amorphous Hf53Sr30Sc17 oxide; r2SCAN+rVV10 (remark: a learned potential made the glass); phonon entropy at room temperature 2.65 k_B per atom; energy of zero-point motion 62.0 meV atom⁻¹
amorphous Hf58Si42 oxide; r2SCAN+rVV10 (remark: a learned potential made the glass); phonon entropy at room temperature 2.14 k_B per atom; energy of zero-point motion 82.9 meV atom⁻¹
amorphous Hf51La37Ti12 oxide; r2SCAN+rVV10 (remark: a learned potential made the glass); phonon entropy at room temperature 2.68 k_B per atom; energy of zero-point motion 62.0 meV atom⁻¹
amorphous 58.8SiO2-17.6K2O-23.5GeO2 (mol%); r2SCAN+rVV10 (remark: a learned potential made the glass; the cells have voids); phonon entropy at room temperature 2.32 k_B per atom; energy of zero-point motion 85.8 meV atom⁻¹
amorphous 48Ta2O5-14.6Al2O3-29.3ZrO2-8.1BaO (mol%); r2SCAN+rVV10 (remark: a learned potential made the glass); phonon entropy at room temperature 2.36 k_B per atom; energy of zero-point motion 73.1 meV atom⁻¹
amorphous 69ZrO2-25SiO2-6HfO2 (mol%); r2SCAN+rVV10 (remark: a learned potential made the glass); phonon entropy at room temperature 2.12 k_B per atom; energy of zero-point motion 77.1 meV atom⁻¹
amorphous Sb28Ge10Se52S10; r2SCAN+rVV10 (remark: a learned potential made the glass); phonon entropy at room temperature 5.05 k_B per atom; energy of zero-point motion 25.9 meV atom⁻¹
a-Co57B34P9; r²SCAN (remark: a learned potential made the glass); phonon entropy at room temperature 2.47 k_B per atom; energy of zero-point motion 61.5 meV atom⁻¹
amorphous Co68Y19Al7B6 alloy; r²SCAN (remark: a learned potential made the glass); phonon entropy at room temperature 3.75 k_B per atom; energy of zero-point motion 36.6 meV atom⁻¹
a-Ge25Se63Te12; r2SCAN+rVV10 (remark: a learned potential made the glass); phonon entropy at room temperature 5.00 k_B per atom; energy of zero-point motion 26.9 meV atom⁻¹
amorphous In68Zn32 oxide; r2SCAN+rVV10 (remark: a learned potential made the glass); phonon entropy at room temperature 2.75 k_B per atom; energy of zero-point motion 58.6 meV atom⁻¹
amorphous Co70B16W14; r²SCAN (remark: a learned potential made the glass); phonon entropy at room temperature 3.26 k_B per atom; energy of zero-point motion 44.8 meV atom⁻¹
amorphous 58SiO2-35SrO-7BaO (mol%); r2SCAN+rVV10 (remark: a learned potential made the glass); phonon entropy at room temperature 2.32 k_B per atom; energy of zero-point motion 84.5 meV atom⁻¹
a-Ge40Te36Se24; r2SCAN+rVV10 (remark: a learned potential made the glass); phonon entropy at room temperature 5.27 k_B per atom; energy of zero-point motion 23.2 meV atom⁻¹
amorphous 71In2O3–29ZnO (mol%); r2SCAN+rVV10 (remark: a learned potential made the glass); phonon entropy at room temperature 2.73 k_B per atom; energy of zero-point motion 59.0 meV atom⁻¹
a-La0.49Hf0.26Ba0.25O1.229N0.184; r2SCAN+rVV10 (remark: a learned potential made the glass); phonon entropy at room temperature 3.26 k_B per atom; energy of zero-point motion 50.3 meV atom⁻¹
amorphous Co77Ta14P9 alloy; r²SCAN (remark: a learned potential made the glass; some cells are partly ordered); phonon entropy at room temperature 3.63 k_B per atom; energy of zero-point motion 36.8 meV atom⁻¹
amorphous 62ZrO2-38BaO (mol%); r2SCAN+rVV10 (remark: a learned potential made the glass); phonon entropy at room temperature 2.84 k_B per atom; energy of zero-point motion 58.8 meV atom⁻¹
amorphous Fe78P12B10 alloy; r²SCAN (remark: a learned potential made the glass); phonon entropy at room temperature 3.18 k_B per atom; energy of zero-point motion 45.0 meV atom⁻¹
amorphous Hf54La46 oxynitride with 33% N; r2SCAN+rVV10 (remark: a learned potential made the glass); phonon entropy at room temperature 2.87 k_B per atom; energy of zero-point motion 58.6 meV atom⁻¹
a-Ge31As14Se55; r2SCAN+rVV10 (remark: a learned potential made the glass); phonon entropy at room temperature 4.71 k_B per atom; energy of zero-point motion 28.2 meV atom⁻¹
amorphous Zr54Cu46 alloy; r²SCAN (remark: a learned potential made the glass); phonon entropy at room temperature 4.50 k_B per atom; energy of zero-point motion 26.6 meV atom⁻¹
amorphous Zr39Cu33Ti28 alloy; r²SCAN (remark: a learned potential made the glass; some cells are partly ordered); phonon entropy at room temperature 4.32 k_B per atom; energy of zero-point motion 28.5 meV atom⁻¹
amorphous 68.1Al2O3-23GeO2-8.8B2O3 (mol%); r2SCAN+rVV10 (remark: a learned potential made the glass); phonon entropy at room temperature 1.59 k_B per atom; energy of zero-point motion 93.8 meV atom⁻¹